Calculated properties

compound	symmetry	system	method	remark	azimuthally averaged tensile surface stress [N/m]
Mo2N	P63/mmc	(10-11) surface, ending in N over Mo	DFT (r2SCAN)	-	3.2
LiRuO2	#58	(301) face, top layer LiRuO2, then LiRuO2	DFT (r2SCAN)	-	-2.1
B19′ ZrCu	-	(001) face, top layer Zr, then Cu	DFT (r2SCAN)	-	1.3
CaNiGa2	Cmcm	(100) surface, ending in CaNiGa2 over CaNiGa2	DFT (r2SCAN)	-	0.7
ruthenium(IV) oxide (RuO2)	#205	(110) face, top layer O, then Ru2O2	DFT (r2SCAN)	-	-0.3
tetragonal germanium phosphide	#107	(110) face, top layer GeP, then GeP	DFT (r2SCAN)	-	0.5
Fe4Pt	#87	(101) face, top layer Fe, then Fe and Pt	DFT (r2SCAN)	-	3.7
lead(II) sulfide (PbS)	#63	(111) face, top layer PbS, then PbS	r2SCAN+rVV10	-	0.0
Ca6Ag16N	#229	(100) face, top layer half a plane of Ca2Ag4, then 4 Ag	DFT (r2SCAN)	-	1.0
Ni3Mo2O8(SeO3)	#2	(010) face, top layer half a plane of O, then Se	r2SCAN+U	-	1.3
BTO (BaTiO3)	#194	(10-10) face, top layer half a plane of Ba2O2, then 2 O	DFT (r2SCAN)	-	-0.5
Ca5Ge3	#140	(001) face, top layer half a plane of Ge, then 2 Ca	DFT (r2SCAN)	-	-0.9
Ti2Ni	#227	(100) face, top layer half a plane of Ti, then 2 Ni	DFT (r2SCAN)	-	2.6
Ca2PdCu	#11	(100) face, top layer 2 Ca, then PdCu	DFT (r2SCAN)	-	0.7
Zr2Au2In	#127	(110) face, top layer half a plane of In, then Zr	DFT (r2SCAN)	-	1.6
FeNiP	#189	(10-10) face, top layer Fe, then P	DFT (r2SCAN)	-	2.2
Rb3SmP2S8	#4	(001) face, top layer Rb, then S	r2SCAN+rVV10	4f levels left out	0.0